Calculations on Mo2TeSe2S (P3m1) with HSE06 with spin–orbit coupling yield a Seebeck coefficient S of the undoped material at 600 K of 16 uV/K and a Seebeck coefficient S of the undoped material at 900 K of 8 uV/K.
With r²SCAN with spin–orbit coupling, we obtain for ScInTe3 (Cmc2_1) (remark: The undoped crystal's own electrons and holes change the coefficient by 10 μV/K or more up to 10¹⁸ per cm³ at 600 K and up to 10¹⁹ at 900 K, and the second set's often at heavier doping and lower temperature too. Those values hang on the gap, and on giving electrons and holes the same relaxation time. r2SCAN usually makes a gap too narrow. HSE06 gives these bands a gap of 0.86 eV) an intrinsic a-axis thermopower at 300 K of 401 uV/K, an intrinsic a-axis thermopower at 600 K of 171 uV/K, an intrinsic a-axis thermopower at 900 K of 110 uV/K, an intrinsic Seebeck coefficient along the b axis at 300 K of 927 uV/K, an intrinsic Seebeck coefficient along the b axis at 600 K of 527 uV/K and an intrinsic Seebeck coefficient along the b axis at 900 K of 396 uV/K.
Calculations on BiS2 (P2_1) with HSE06 with spin–orbit coupling yield a Seebeck coefficient S of the undoped material at 600 K of -231 uV/K and a Seebeck coefficient S of the undoped material at 900 K of -208 uV/K.
With HSE06 with spin–orbit coupling, we obtain for hexagonal BaTiSe3 an intrinsic a-axis thermopower at 300 K of 93 uV/K, an intrinsic a-axis thermopower at 600 K of 122 uV/K, an intrinsic a-axis thermopower at 900 K of 143 uV/K, a S_c (undoped, 300 K) of -202 uV/K, a S_c (undoped, 600 K) of -168 uV/K and a S_c (undoped, 900 K) of -128 uV/K.
Calculations on ThGa2 (I4_1/amd) with r²SCAN with spin–orbit coupling (remark: The undoped crystal's own electrons and holes change the coefficient by 10 μV/K or more up to 10²⁰ per cm³ at 300 K, up to 10²⁰ at 600 K and up to 10²¹ at 900 K, and the second set's often at heavier doping and lower temperature too. Those values hang on the overlap, and on giving electrons and holes the same relaxation time. r2SCAN can close a real gap. HSE06 gives these bands no gap) yield a Seebeck coefficient S of the undoped material at 300 K of -1 uV/K, a Seebeck coefficient S of the undoped material at 600 K of 6 uV/K and a Seebeck coefficient S of the undoped material at 900 K of 7 uV/K.
With DFT-HSE06, we obtain for antiperovskite Ho3AlC a Seebeck coefficient S of the undoped material at 300 K of -32 uV/K, a Seebeck coefficient S of the undoped material at 600 K of -31 uV/K and a Seebeck coefficient S of the undoped material at 900 K of -25 uV/K.
With HSE06 with spin–orbit coupling, we obtain for Ba2SrIn2As4 (C2/m) an intrinsic thermopower along the most conductive direction at 600 K of -704 uV/K, an intrinsic thermopower along the most conductive direction at 900 K of -503 uV/K, an intrinsic thermopower along the second most conductive direction at 600 K of 415 uV/K, an intrinsic thermopower along the second most conductive direction at 900 K of 366 uV/K, a S (undoped, third-best conducting axis, 600 K) of 50 uV/K and a S (undoped, third-best conducting axis, 900 K) of 30 uV/K.
Calculations on PtSe2 (R-3m) with HSE06 with spin–orbit coupling yield an intrinsic a-axis thermopower at 600 K of -463 uV/K, an intrinsic a-axis thermopower at 900 K of -310 uV/K, a S_c (undoped, 600 K) of -103 uV/K and a S_c (undoped, 900 K) of -133 uV/K.